Computed values

crystal, space group, functional, result
Gd2Ti2O5S2, I4/mmm, DFT-r2SCAN, unit cell volume 332.2 Å³; number of atoms in the cell 22
TiGa₃, No. 221, DFT-HSE06, cell volume V 62.33 Å³; number of formula units Z 1
LiCuMgSiO₄, No. 20, DFT-HSE06, volume of the unit cell 356.5 Å³; number of atoms in the cell 32
In(OH)₃, No. 148, DFT-r2SCAN, volume of the conventional unit cell (hexagonal axes) 759.4 Å³; number of atoms in the cell 84; volume per atom 9.040 Å³
Lu2SSeH2, P-3m1, MACE-MPA-0+D3(BJ) (machine-learned potential), conventional cell volume (6 atoms) 87.51 Å³
Ni₁₁Ge₂Te₄, No. 99, r2SCAN+rVV10, unit cell volume 255.7 Å³; number of atoms in the cell 17
geikielite (MgTiO3), R-3, "MACE-MPA-0 (a learned potential that was trained on PBE), at its own relaxed structure and not DFT's", unit-cell volume (hexagonal axes) 319.2 Å³; number of formula units Z 6
Cr₂Rh₃Zn, No. 123, DFT-r2SCAN, cell volume V 81.30 Å³; number of formula units Z 1
AgCo₃CrSe₅, No. 160, DFT-r2SCAN, "unit cell volume (hexagonal axes, 30 atoms) 638.7 Å³"
YPt₅Al₂, No. 139, DFT-r2SCAN, unit cell volume 253.4 Å³; number of atoms in the cell 16
TiPt, R-3m, DFT-PBE, unit-cell volume (hexagonal axes) 95.73 Å³; number of atoms in the cell 6
zincblende InP, No. 216, DFT-PBEsol, unit cell volume 203.0 Å³; number of atoms in the cell 8